Computed values

r²SCAN+U run on SmMnSe2O6Cl [P-1] finished: total magnetization excluding 4f moments = 5 μB per formula unit, magnetization excluding 4f moments = 0.33 T
r²SCAN run on holmium manganese carbide (Ho10Mn13C18) [I-43m] finished: total magnetization excluding 4f moments = 5.09 μB per formula unit, magnetization excluding 4f moments = 0.11 T, spin polarization P at E_F (%, excl. 4f moments) = -14
r²SCAN run on intermetallic Pr6Fe13Pb [I4/mcm] finished: total magnetization excluding 4f moments = 0.00 μB per formula unit
r²SCAN run on intermetallic TbCd [Pm-3m] finished: total magnetization excluding 4f moments = 0.11 μB per formula unit, magnetization excluding 4f moments = 0.023 T, spin polarization P at E_F (%, excl. 4f moments) = 18